DFT results

Q: What does DFT (r2SCAN) give for Ti₅Zn (Cmmm)?
A: The Ti 3d PDOS at EF (states/eV/Ti atom) is 0.63 and the Zn 3d PDOS at EF (states/eV/Zn atom) is 0.013.

Task: estimate the DFT (r2SCAN) result for FeNiP₂Y (I-4m2).
Answer: shear modulus 98.4 GPa, modulus of elasticity in tension 240 GPa, Poisson's ratio (μ) 0.22, density 6.26 g/cm3, K 142 GPa and elastic anisotropy (universal index) 0.17

Task: estimate the DFT (r2SCAN) result for Vac(Ti)× (site 1 of 2) in C₂PSeTi₄ (P-6m2) (32-atom supercell, referenced to the pure elements).
Answer: ΔEf 4.4 eV

Task: estimate the r2SCAN+rVV10 result for AuI(001) grown on Cu₂O(111).
Answer: work of separation 0.433 J/m^2, shortest film–substrate distance 2.59 Å and interfacial dipole -0.699 eV

Q: What does DFT (r2SCAN) give for LaMn₁₂ (I4/mmm) (remark: doubtful)?
A: The DOS near EF (about ±0.4 eV) is 0.923 states/eV per atom, the degree of spin polarisation around EF is -21.09 % and the largest local magnetic moment (spin contribution) is 3.800 μB.

Q: What does AMSET without the carriers' screening of phonons (r2SCAN's bands fitted to HSE06's, with spin-orbit coupling) give for wurtzite zinc telluride?
A: The n-type Seebeck coefficient S (10¹⁹ cm⁻³, 600 K, AMSET) is -147 μV/K and the intrinsic electron–polar-phonon scattering rate at 600 K is 46.7 per ps.

Q: What does DFT (r2SCAN) give for As₂SY₃ (Immm)?
A: The optical absorption per unit volume of a small spherical particle in water between 400 and 700 nm is 8.7 μm²/μm³ and the optical absorption per unit volume of a small spherical particle in water between 700 and 1350 nm is 20 μm²/μm³.

Q: What does r2SCAN+rVV10 give for Cl₈Hg₂In₂Pd (C2/m)?
A: The calculated E_gap is 1.2 eV.

Task: estimate the DFT (r2SCAN) result for the 237Np Mössbauer spectrum of Ca₂K₃NpO₆ (C2/m).
Answer: Np isomer shift relative to NpAl₂ -36 mm/s

Q: What does optPBE-vdW give for AgIr₈ (I4/mmm)?
A: The cell volume per atom is 15 Å³/atom.

Q: What does hybrid DFT (HSE06) give for a (11-20) film of C₄Ta₃Ti (~8 Å slab cut parallel to {110} of the cubic parent structure, with W occupying the outermost Ta sites)?
A: The DOS near EF (about ±0.2 eV) is 0.332 states/eV per atom.

Q: What does r2SCAN with HSE06 band edges give for Oᵢ in monoclinic AlGaO₃?
A: The zero-phonon energy for hole capture at a centre of charge -2 is 3.07 eV, the relaxation energy for hole capture in charge state -2 is 1.68 eV, the peak emission energy Eem for hole capture at charge -2 (if radiative) is 1.39 eV and the emission FWHM at 300 K for hole capture in charge state -2 is 0.74 eV.

Q: What does the study of a defect in HSE06 (with r2SCAN+rVV10's lattice and size correction) give for Cd(In) in thallium indium disulfide (P2₁2₁2₁)?
A: The EC − ED (HSE06) is 2.43 eV, the HSE06 defect acceptor level above the VBM is 0.04 eV and the deepest defect level from the nearest band edge (HSE06) is 0.04 eV.

Task: estimate the DFT (r2SCAN) result for La5Ir2In2 (Cmce).
Answer: ρ × λ (worst axis) 40.1 ×10⁻¹⁶ Ω m²

Task: estimate the hybrid DFT (HSE06) result for InO₁₉Ta₇ (P-6c2).
Answer: E_form -2.8 eV per atom

Task: estimate the r2SCAN+rVV10 result for CuNbTe₂ (P2₁/m).
Answer: incompressibility 76 GPa